DFT results

[DFT (r2SCAN)] AlY3O (Pm-3m, cubic): density = 4.89 g/cm3, energy above the lowest-energy combination of other phases = 12 meV/atom, cohesive energy = 5.24 eV per atom, electronic density of states at the Fermi level N(EF) = 0.57 per eV per atom
[DFT (PBEsol)] Co5Mo (Cmmm, orthorhombic), fixed MoPd5 cell (remark: doubtful): minimum optical phonon frequency ω_min at the Γ point (imaginary modes negative) = -81.39 cm^-1
[DFT (r2SCAN)] ZnGeTeO6 (P312, trigonal): formation enthalpy = -1.43 eV per atom
[DFT (r2SCAN)] SnGaAu2Ba (P4/nmm, tetragonal): DOS(EF) (with SOC) = 0.52 per eV per atom
[hybrid DFT (HSE06)] Sn3CdMg2O6 (Cm, monoclinic): average electron effective mass = 0.29 m_e
[r2SCAN+rVV10] Ta2Se (P4/nmm, tetragonal): second-order elastic constant C11 = 247 GPa, second-order elastic constant C12 = 132 GPa, second-order elastic constant C13 = 33.5 GPa, second-order elastic constant C33 = 75.7 GPa, second-order elastic constant C44 = 27.1 GPa, second-order elastic constant C66 = 103 GPa
[DFT (r2SCAN)] Al2PdFe (P4/mmm, tetragonal): electric field gradient Vzz at Al = 0.34 ×10²¹ V/m², electric field gradient asymmetry η at the aluminum nucleus = 0.00, magnitude of the Al quadrupole coupling constant = 1.22 MHz, highest nuclear quadrupole resonance frequency of aluminum = 0.365 MHz
[r2SCAN+rVV10] Sn2AsTe (R-3m, rhombohedral): reflectivity for light of wavelength 450 nm = 74 %, reflectivity for light of wavelength 550 nm = 71 %, reflectivity for light of wavelength 633 nm = 76 %, reflectivity for light of wavelength 650 nm = 76 %
[hybrid DFT (HSE06)] ZnHg3Se3Te (Pm, monoclinic): computed band gap Eg = 0.33 eV
[DFT (r2SCAN)] AuPd4La2P3 (P-4m2, tetragonal): ε2^inter(0.5 eV) = 58, ε2^inter(0.75 eV) = 27, ε2^inter(1 eV) = 22, ε2^inter(1.25 eV) = 19, ε2^inter(1.5 eV) = 18, ε2^inter(2 eV) = 11
[DFT (r2SCAN)] Os3Sr2B5 (C2, monoclinic): average Bader volume of Sr = 18.0 Å^3, average Bader volume of Os = 20.2 Å^3, average Bader volume of B = 9.9 Å^3
[hybrid DFT (HSE06)] CaKH3 (Pnma, orthorhombic): net magnetic moment μ = 0.00 μ_B/atom
[DFT (r2SCAN)] ZnCuMg5 (P4/mmm, tetragonal): electric field gradient Vzz at Cu = 0.85 ×10²¹ V/m², electric field gradient asymmetry η at the copper nucleus = 0.00, magnitude of the Cu quadrupole coupling constant = 4.53 MHz, highest nuclear quadrupole resonance frequency of copper = 2.26 MHz, electric field gradient Vzz at Zn = -0.79 ×10²¹ V/m², electric field gradient asymmetry η at the zinc nucleus = 0.00
[r2SCAN shifted to the HSE06 gap] CuAl3As2Se2 (P-4m2): computed absorption onset relative to the band gap = 0.21 eV, direct absorption edge (α = 10 μm⁻¹) = 3.45 eV, linear absorption coefficient (direct transitions, 589 nm) = 0.46 per μm, photovoltaic efficiency limit of a 0.5 μm film from direct optical transitions = 16.4 %
[DFT (r2SCAN)] BiRhMg2 (P4/mmm, tetragonal): ε2^inter(3 eV) = 7.1, ε2^inter(5 eV) = 5.8
[DFT (r2SCAN)] Mg2VN3 (Cmc21) (remark: signs depend on the cell's orientation): ionic contribution to the clamped EO tensor element r33 = 0.96 pm/V, ionic contribution to the clamped EO tensor element r23 = -1.16 pm/V, ionic contribution to the clamped EO tensor element r42 = -0.63 pm/V, ionic contribution to the clamped EO tensor element r13 = 0.10 pm/V, ionic contribution to the clamped EO tensor element r51 = 0.20 pm/V
[Boltzmann equation in r2SCAN+rVV10] beryllium carbide (Be2C) (Fm-3m, cubic): off-diagonal share of the lattice thermal conductivity at room temperature from r2SCAN Boltzmann transport = 0.69 %, κL anisotropy (max/min) at room temperature from the r²SCAN phonon BTE = 1.00, smallest eigenvalue of the κL tensor at room temperature (r2SCAN-BTE) = 110.95 W/(m·K), mean ratio of phonon line width to phonon frequency at room temperature (DFT-BTE, r2SCAN) = 0.45 %, BTE-calculated mean phonon thermal conductivity κph at room temperature using the r²SCAN functional = 110.95 W/(m·K); vs expt.: thermal conductivity 21 W/(m K) (CaF2 type)
[DFT (r2SCAN)] In4CuNi (I4/mcm, tetragonal): ε2^inter(3 eV) = 15, ε2^inter(5 eV) = 4.5
[DFT (r2SCAN)] ZrCu4Zn4 (I4/mmm): plasma frequency ωp = 5.39 eV, square root of the mean-square Fermi velocity = 6.57 ×10⁵ m/s, electrical resistivity times electron MFP = 11.7 ×10⁻¹⁶ Ω m², ωp,min = 4.22 eV, maximum plasma frequency = 7.19 eV, resistivity–mean free path product along the best axis = 7.08 ×10⁻¹⁶ Ω m²
[DFT (r2SCAN)] (0 1 0)-oriented Y3Si4 surface (Cmcm, orthorhombic), terminated by half a layer of Si, with Y beneath: work function = 3.01 eV
[DFT (r2SCAN)] In2Rh4Ba3 (C2/m, monoclinic): ε2^inter(3 eV) = 11, ε2^inter(5 eV) = 3.3
[r2SCAN+rVV10] Au3Sb2F18 (P21/c): net magnetic moment μ = 0.00 μ_B/atom
[vdW-DF-cx] AlWO4 (Cmmm, orthorhombic), ε = +1.5% along [010], all other strain components zero: DOS near EF (about ±0.2 eV) = 0.227 states/eV per atom
[r2SCAN with HSE06 band edges] GaLa3O6 (Cmc2_1, orthorhombic), H(i), at the chemical potential limit most favorable to the defect: ΔEf(q = +1) with the Fermi energy at the VBM = -2.14 eV, ΔEf(q = -1) with the Fermi energy at the VBM = 4.93 eV